Computed values

Q: What does a photovoltaic cell's simulation (drift-diffusion, with HSE06's gap and AMSET on r²SCAN's bands) give for Cd₂InLiTe₄ [I4̄]?
A: The cell efficiency under the lamp is 23.5 %, the fill factor under the lamp is 75 %, the short-circuit current per watt under the lamp is 458 mA/W and the open-circuit voltage under the lamp is 0.68 V.